DFT results

1. CdInAsS in R3m, #160: HSE06 total magnetic moment 0.00 μB per formula unit
2. Zr2Co2Ag in Immm: AM05 total magnetic moment 0.37 μB per formula unit
3. RaIrPtO6 in P-31c: HSE06 (remark: doubtful: the run may have ended in a false, metastable or unconverged electronic or spin state; another spin order may be lower) total magnetic moment 1.00 μB per formula unit
4. WI$_2$F$_6$ in Fmm2, #42: optB86b-vdW total magnetic moment 0.00 μB per formula unit
5. FeNbO4 in Pnc2: Hartree-Fock (remark: not the ground state) total magnetic moment 5.00 μB per formula unit
6. TlPuSn$_2$Cl$_8$ in P$\bar{1}$, #2: r2SCAN+rVV10 total magnetic moment 5.00 μB per formula unit
7. Co$_2$Pd$_3$Ni$_2$ in R3m, #160: PBEsol (remark: another spin order may be lower) total magnetic moment 6.11 μB per formula unit
8. Br4 Cl2 Cs2 Ru1 in I4/mmm: PBEsol (remark: another spin order may be lower) total magnetic moment 2.00 μB per formula unit
9. AuSb$_{16}$F$_{47}$ in Cm, #8: optB86b-vdW total magnetic moment 0.00 μB per formula unit
10. NiPd3Co4 in C222: LDA (remark: another spin order may be lower) total magnetic moment 8.71 μB per formula unit
11. ZnBe2Te3 in Imm2: r2SCAN total magnetic moment 0.00 μB per formula unit
12. Ba$_3$Fe$_2$PtO$_9$ in C2/m, #12: r2SCAN total magnetic moment 0.00 μB per formula unit